{"compound": "KPdHfF7", "space_group": "Pnna", "method": "DFT (r2SCAN)", "K_0 [GPa]": 44}
{"compound": "SrPt2SiAl", "space_group": "I-4m2", "method": "MACE-MPA-0 (machine-learned potential)", "K_0 [GPa]": 86}
{"compound": "LiSr2LaSe4", "space_group": "P2/m", "method": "DFT (PBEsol)", "K_0 [GPa]": 45}
{"compound": "NiZn2", "space_group": "Cmcm, orthorhombic", "method": "DFT (r2SCAN)", "K_0 [GPa]": 146}
{"compound": "Pd8BiP2", "space_group": "C2/m, monoclinic", "method": "DFT (r2SCAN)", "K_0 [GPa]": 151}
{"compound": "LaPd5", "space_group": "P6/mmm", "method": "DFT (r2SCAN)", "K_0 [GPa]": 140}
{"compound": "ordered Ga0.6Al0.4P0.6Sb0.4", "space_group": "Imm2, orthorhombic", "method": "PET-OMat-S (machine-learned potential)", "K_0 [GPa]": 62}
{"compound": "Fe5Sn7", "space_group": "I4mm, tetragonal", "method": "DFT (r2SCAN)", "K_0 [GPa]": 65}
{"compound": "Zr5Sb3", "space_group": "Pnma", "method": "DFT (r2SCAN)", "K_0 [GPa]": 114}
{"compound": "Sr5Nb4O15", "space_group": "P-3c1, trigonal", "method": "DFT (r2SCAN)", "K_0 [GPa]": 132}
{"compound": "RhTi3Se6", "space_group": "R-3, rhombohedral", "method": "DFT (r2SCAN)", "K_0 [GPa]": 73}
{"compound": "Mo3TiV2C6", "space_group": "P3m1, trigonal", "method": "DFT (PBEsol)", "K_0 [GPa]": 331}
{"compound": "InPTe4", "space_group": "P-42c, tetragonal", "method": "r2SCAN+rVV10", "K_0 [GPa]": 16}
{"compound": "Zr2S", "space_group": "P63/mmc, hexagonal", "method": "DFT (r2SCAN)", "K_0 [GPa]": 125}
{"compound": "HfNb4Cu2", "space_group": "I4mm, tetragonal", "method": "DFT (r2SCAN)", "K_0 [GPa]": 161}
{"compound": "LaGa(PO4)2", "space_group": "P-3", "method": "DFT (r2SCAN)", "K_0 [GPa]": 75}
{"compound": "ordered NaCdP0.5Sb0.5", "space_group": "R3m, rhombohedral", "method": "PET-OMat-S (machine-learned potential)", "K_0 [GPa]": 36}
{"compound": "HfTi3P4", "space_group": "Pm-3m", "method": "DFT (PBEsol)", "K_0 [GPa]": 146}
{"compound": "GdAl", "space_group": "Pbcm", "method": "DFT (r2SCAN)", "K_0 [GPa]": 62}
{"compound": "Sr2LaTa3O11", "space_group": "Immm, orthorhombic", "method": "DFT (r2SCAN)", "K_0 [GPa]": 134}
{"compound": "B1 KI", "method": "PET-OMAD, Reuss's bound at 300 K, on a structure that the potential relaxed and DFT didn't", "K_0 [GPa]": 10, "expt.": "bulk modulus = 11.7 GPa (rocksalt, 293 K)"}
{"compound": "ordered Sn0.5Ge0.5", "space_group": "P63mc, hexagonal", "method": "DFT (r2SCAN)", "K_0 [GPa]": 55}
{"compound": "Ta2B", "space_group": "I4/mcm", "method": "DFT (r2SCAN)", "K_0 [GPa]": 261}
{"compound": "Cs3CuSiTe3Se", "space_group": "Cm, monoclinic", "method": "DFT (r2SCAN)", "K_0 [GPa]": 14}
{"compound": "LaZrIr2Al", "space_group": "I-4m2", "method": "DFT (r2SCAN)", "K_0 [GPa]": 135}
{"compound": "La2MnIr4Si3", "space_group": "P-4m2, tetragonal", "method": "DFT (r2SCAN)", "K_0 [GPa]": 166}
{"compound": "TaRuRhCu", "space_group": "Pmmm", "method": "DFT (PBEsol)", "K_0 [GPa]": 261}
{"compound": "NaAc3GeTe3", "space_group": "I4132, cubic", "method": "r2SCAN+rVV10", "K_0 [GPa]": 41}
{"compound": "B2AsN", "space_group": "P-4m2, tetragonal", "method": "MACE-MPA-0 (machine-learned potential)", "remark": "doubtful: it relaxed to a cell whose proportions differ from the given one's by over 8%", "K_0 [GPa]": 246}
{"compound": "Gd2PdGe2", "space_group": "C2/m, monoclinic", "method": "DFT (r2SCAN)", "K_0 [GPa]": 95}
{"compound": "Cd3GeI8", "space_group": "R-3m, rhombohedral", "method": "DFT (LDA)", "K_0 [GPa]": 19}
{"compound": "TiTaC", "space_group": "P21/m", "method": "SevenNet-0 (machine-learned potential)", "remark": "doubtful: the cell is unstable against strain in DFT", "K_0 [GPa]": 184}